First-principles data

Co3Pd2 (space group P63/mmc) was studied in r2SCAN, where its enthalpy of formation equals 0.06 eV per atom. CuFe<sub>3</sub>Pd<sub>4</sub> (space group P4/mmm) was studied in r2SCAN, where its occupation n_3d per Fe atom equals 6.5, its E<sub>F</sub>-referenced center of mass of the occupied Fe 3d partial DOS equals -3.30 eV, its occupation n_4d per Pd atom equals 9.4, its E<sub>F</sub>-referenced center of mass of the occupied Pd 4d partial DOS equals -3.35 eV, its occupation n_3d per Cu atom equals 9.8 and its E<sub>F</sub>-referenced center of mass of the occupied Cu 3d partial DOS equals -2.27 eV. Within LDA, Be2ZnHgS4 (space group P-42m) is found to have a theoretical direct gap E<sub>g</sub>,dir of 1.819 eV. Within the study of a defect (r²SCAN+rVV10, against HSE06's band edges), Sb on S's site in Zn5In4Ga4S17 (space group I-4) is found to have a ΔE<sub>f</sub> of the defect at midgap under optimal growth conditions for its formation of 1.30 eV. C<sub>11</sub>H<sub>18</sub>EuI<sub>2</sub>N<sub>4</sub>O<sub>3</sub> (space group P-1) was studied in r²SCAN+U, where its θ<sub>CW</sub> equals 0.80 K. Within r2SCAN, a neutral thallium antisite on the silver site (Tl<sub>Ag</sub>) in AgF<sub>6</sub>Na<sub>2</sub>Tl (space group R3) (40-atom supercell, elemental reference states) is found to have a ΔE<sub>f</sub> of -1.35 eV. the NdSb(100)/CaHBr(001) interface was studied in r²SCAN+rVV10 with HSE06 band edges (remark: this method failed a lab check: a barrier's change between two metals on one substrate; 4f levels left out), where its Φ<sub>Bn</sub> equals 1.47 eV and its Φ<sub>Bp</sub> equals 3.69 eV. The (100) facet of AsCuOPd (space group P4/nmm) (slab thickness = 7.8 Å) was studied in vdW-DF3-opt1, where its WF equals 5.21 eV. Within r2SCAN, LiGe3P3 (space group Pmc21) is found to have a bulk modulus B<sub>0</sub> of 38 GPa. AgCl<sub>6</sub>Rb<sub>2</sub>Tb (space group Fm-3m) was studied in r²SCAN+rVV10 (remark: 4f moments left out), where its net magnetization equals 0.00 μB per atom. Within mBJ, carbon (space group C2/m) ([100] axis strained uniaxially by +0.5%) is found to have an average electron effective mass of 0.46 m_0. In the lab, unstrained C (diamond, Fd-3m) shows an electron mass of 0.386 m_e (single crystal, conductivity, time-resolved cyclotron resonance). A random solid solution of CuGa(Te<sub>1−x</sub>Se<sub>x</sub>)<sub>2</sub> (x = 0.625) (space group I-42d) was studied in HSE06, where its theoretical band gap with SOC equals 1.14 eV and its theoretical E<sub>g</sub> bowing factor equals 0.71 eV. C<sub>9</sub>H<sub>8</sub>N<sub>2</sub>O<sub>2</sub>S (space group P2<sub>1</sub>) was studied in r²SCAN+rVV10, where its E<sub>hull</sub> equals 295 meV atom⁻¹, its cohesive energy per atom equals 4.95 eV per atom and its D<sub>calc</sub> equals 1.57 g cm⁻³. Au<sub>3</sub>Cu<sub>2</sub>La<sub>3</sub> (space group Cmcm) was studied in r2SCAN, where its CIE 1976 lightness equals 79, its CIE 1976 a* coordinate equals 4, its yellowness (b*) equals 11 and its chroma (C*<sub>ab</sub>) equals 12. Bi<sub>5</sub>HfLa<sub>3</sub> (space group P6<sub>3</sub>/mcm) was studied in r²SCAN+rVV10, where its V<sub>zz</sub> at the La nucleus equals 2.65 ×10²¹ V/m², its η<sub>Q</sub>(La) equals 0.17, its absolute value of the nuclear quadrupole coupling constant of lanthanum equals 13.2 MHz, its highest NQR transition frequency for La equals 2.82 MHz, its V<sub>zz</sub> at the Hf nucleus equals -15.9 ×10²¹ V/m² and its η<sub>Q</sub>(Hf) equals 0.00. Within r2SCAN, FeSi-type AlPt is found to have a CIE 1976 lightness of 75, a CIE 1976 a* coordinate of 2, a yellowness (b*) of -1 and a chroma (C*<sub>ab</sub>) of 2. Within r²SCAN+rVV10, Ba<sub>2</sub>InS<sub>5</sub>Sn (space group Cmc2<sub>1</sub>) is found to have a Ba 5d partial density of states at the Fermi level per eV per Ba atom of 0.038, an In 5s partial density of states at the Fermi level per eV per In atom of 0.25, an In 5p partial density of states at the Fermi level per eV per In atom of 0.032, a Sn 5s partial density of states at the Fermi level per eV per Sn atom of 0.13, a Sn 5p partial density of states at the Fermi level per eV per Sn atom of 0.067 and a S 3p partial density of states at the Fermi level per eV per S atom of 0.072. FeIrZr<sub>4</sub> (space group I422) was studied in r2SCAN, where its G-modulus equals 34.6 GPa, its Young's modulus equals 95.2 GPa, its ν equals 0.37, its D<sub>calc</sub> equals 8.56 g cm⁻³, its bulk modulus equals 126 GPa and its Ranganathan–Ostoja-Starzewski anisotropy index equals 1.1. Ba<sub>2</sub>P<sub>2</sub>Pt (space group C2/m) was studied in r²SCAN+rVV10, where its occupation n_5p per Ba atom equals 6.0, its E<sub>F</sub>-referenced center of mass of the occupied Ba 5p partial DOS equals -13.42 eV, its occupation n_5d per Pt atom equals 9.1, its E<sub>F</sub>-referenced center of mass of the occupied Pt 5d partial DOS equals -3.44 eV, its occupation n_3p per P atom equals 4.3 and its E<sub>F</sub>-referenced center of mass of the occupied P 3p partial DOS equals -2.63 eV. Within r2SCAN, Mg2PtAu6 (space group C2/m) is found to have a DOS at the Fermi level (SOC included) of 0.28 per eV per atom. Ag<sub>3</sub>La<sub>2</sub>Pt<sub>4</sub>Zn (space group C222) (-2% equibiaxial strain in (100)) was studied in PBEsol, where its near-Fermi-level density of states (DOS, window half-width ≈ 0.2 eV) equals 0.405 states/eV per atom, its strain energy equals 9.698 meV atom⁻¹ and its direction-averaged in-plane stress σ<sub>ip</sub> (positive for tension) equals -3.865 GPa. Bi<sub>2</sub>Ca<sub>2</sub>Mg (space group P2<sub>1</sub>/c) was studied in r²SCAN+rVV10, where its E<sub>hull</sub> equals 26 meV atom⁻¹, its cohesive energy per atom equals 3.14 eV per atom, its D<sub>calc</sub> equals 5.56 g cm⁻³ and its spin-orbit-corrected formation energy per atom equals -0.846 eV per atom. Within r2SCAN, SrY<sub>5</sub>Zn<sub>6</sub> (space group Cmmm) is found to have an imaginary part of the dielectric constant due to interband transitions at 0.5 eV of 43, an imaginary part of the dielectric constant due to interband transitions at 0.75 eV of 23, an imaginary part of the dielectric constant due to interband transitions at 1 eV of 16, an imaginary part of the dielectric constant due to interband transitions at 1.25 eV of 16, an imaginary part of the dielectric constant due to interband transitions at 1.5 eV of 16 and an imaginary part of the dielectric constant due to interband transitions at 2 eV of 17. nickel(II) perrhenate (space group C2/m) was studied in r²SCAN+U+rVV10 and HSE06, where its ε<sub>s</sub> equals 4.9. Within r2SCAN, Au<sub>7</sub>Ca<sub>3</sub>Sn<sub>4</sub> (space group Imm2) is found to have a plasma frequency of 3.81 eV, an rms band velocity at the Fermi level of 5.95 ×10⁵ m/s, a ρλ of 22.2 ×10⁻¹⁶ Ω m², a minimum plasma energy ħω_p of 3.03 eV, a maximum plasma energy ħω_p of 4.66 eV and a best-axis ρλ of 16.1 ×10⁻¹⁶ Ω m². Within r2SCAN, TiFe2Ni9 (space group P4/mmm) is found to have an enthalpy of formation of -0.22 eV per atom. Within r2SCAN, Mg<sub>5</sub>Zn (space group R32) is found to have a unit cell dimension a of 5.345 Å and a c-axis length of 15.11 Å. Within r²SCAN+U, BaCr2RuO6 (space group C2/m) is found to have a theoretical direct band gap of 0.66 eV. Within r2SCAN, Dy<sub>4</sub>Ge<sub>6</sub>Rh<sub>7</sub> (space group Im-3m) is found to have a bare Drude plasma energy of 2.83 eV, a first (lowest) plasmon energy of 16.95 eV, a solar-weighted absorptance of an optically thick sample of 47 %, a fraction of daylight transmitted by a 10-nm-thick film of 20 % and a mean interband ε″ (800–2500 nm) of 24. Within r²SCAN+U, AmO<sub>6</sub>Sr<sub>2</sub>U (space group P2<sub>1</sub>/c) is found to have an E<sub>hull</sub> of 0.0 meV atom⁻¹ and a D<sub>calc</sub> of 7.86 g cm⁻³. Within r²SCAN+rVV10, Cs2P (space group P-1) is found to have an enthalpy of formation of -0.36 eV per atom. Within r²SCAN+rVV10, Ti<sub>4</sub>O<sub>5</sub>(001) deposited on ScPt<sub>3</sub>(100) is found to have a work of separation W<sub>sep</sub> of 3.93 J/m2, a minimum interfacial distance of 2.38 Å and a contact potential difference V<sub>CPD</sub> of -3.15 eV.